DFT results

melt-quenched amorphous Ni₅₀B₄₀W₁₀; r2SCAN (remark: a learned potential made the glass; not converged); Seebeck coefficient at 300 K: 1.9 μV/K